Calculated properties

- MgCu2-type Al2Ca: DFT (PBE) magnetic moment per formula unit 0.00 μB
- Cl8In2V3 in C2/m: r2SCAN+rVV10 (remark: the magnetic order is undecided) magnetic moment 3.00 μB per formula unit
- Mn2NiPd3 in C2/m: AM05 (remark: another spin order may be lower) magnetic moment 9.24 μB/formula unit
- Ce4CoLa2Sn2 in Amm2: DFT (PBEsol) (remark: doubtful; another spin order may be lower) magnetic moment 2.35 μB/formula unit